{"compound": "Ti₃FeS₆", "space_group": "R3̄", "method": "r²SCAN+SOC", "spin magnetisation [T]": 0.15, "measured": "Ti3FeS6 (phase not stated): saturation moment per atom 0.21 μB (saturation moment, per intercalated metal atom)"}
{"compound": "cesium hexafluoromanganate(IV)", "space_group": "Fm3̄m", "method": "r²SCAN+SOC", "spin magnetisation [T]": 0.20}
{"compound": "Au₃Ni₁₃", "space_group": "Amm2", "method": "r²SCAN+SOC", "spin magnetisation [T]": 0.59}
{"compound": "Cr₂ScYO₈", "space_group": "F222", "method": "r²SCAN+SOC", "spin magnetisation [T]": 0.16}
{"compound": "ZnFe₄Mn", "space_group": "P3̄m1", "method": "r²SCAN+SOC", "spin magnetisation [T]": 2.15}
{"compound": "Mg2Co5NiB2", "space_group": "P4/mbm", "method": "r²SCAN+SOC", "spin magnetisation [T]": 0.46}
{"compound": "Co₂V₄C", "space_group": "Fd3̄m", "method": "r²SCAN+SOC", "spin magnetisation [T]": 0.56}
{"compound": "cobalt", "space_group": "Fm3̄m", "method": "r²SCAN+SOC", "spin magnetisation [T]": 1.99, "measured": "saturation magnetisation 1.759 T (γ)"}
{"compound": "FeMnB", "space_group": "Pnma", "method": "r²SCAN+SOC", "spin magnetisation [T]": 1.88}
{"compound": "In₃CoTi₄", "space_group": "P4/mmm", "method": "r²SCAN+SOC", "spin magnetisation [T]": 0.08}
{"compound": "Rh₃LaB", "space_group": "Pm3̄m", "method": "r²SCAN+SOC", "spin magnetisation [T]": 0.08}
{"compound": "Ir₅Mn₂Cr", "space_group": "Pbam", "method": "r²SCAN+SOC", "spin magnetisation [T]": 0.23}
{"compound": "GaCo₄Fe₂Si", "space_group": "R3̄m", "method": "r²SCAN+SOC", "spin magnetisation [T]": 1.44}